Simulation summary

With r²SCAN, we obtain for LaOBr [P4/nmm, No. 129] an average net Bader charge per La atom of 2.10 e, an average net Bader charge per O atom of -1.35 e and an average net Bader charge per Br atom of -0.76 e.